Task: estimate the DFT-r2SCAN result for La2ZrN2S2 (#139).
Answer: field gradient Vzz (La) -2.13 ×10²¹ V/m², field gradient's asymmetry (La) 0.00, quadrupole coupling size (La) 10.6 MHz, highest NQR line (La) 2.27 MHz, field gradient Vzz (Zr) 26.1 ×10²¹ V/m² and field gradient's asymmetry (Zr) 0.00

Q: What does r2SCAN+rVV10 give for Tl5InI6 (C2/m)?
A: The nearest neighbours (In–I) is 3.45 Å and the nearest neighbours (Tl–I) is 3.47 Å.

Q: What does DFT-HSE06 give for CsCaRhF6 (#74)?
A: The theoretical least direct gap is 3.41 eV and the theoretical band gap with spin-orbit coupling is 3.32 eV.

Q: What does DFT-HSE06 give for C18H20CuN6O8 (#2)?
A: The sizes of the largest moments within atomic spheres (Cu) is 0.78 μB.

Q: What does HISS give for NaAgAl2S4 (#82) ((001)-plane biaxial strain: +2%, cell clamped out of plane)?
A: The theoretical band gap is 4.03 eV.

Q: What does DFT-HSE06 give for ZnSO4 (Pnma)?
A: The theoretical least direct gap is 6.32 eV.

Q: What does DFT-r2SCAN give for Hf4InAlC2 (P-3m1)?
A: The mean Bader basin volume (Hf) is 14.2 Å³, the mean Bader basin volume (In) is 27.4 Å³, the mean Bader basin volume (Al) is 24.4 Å³ and the mean Bader basin volume (C) is 14.0 Å³.

Q: What does r2SCAN+rVV10 give for AgCrP2Se6 (#5)?
A: The nearest neighbours (P–Se) is 2.20 Å, the nearest neighbours (Cr–Se) is 2.56 Å and the nearest neighbours (Ag–Se) is 2.83 Å.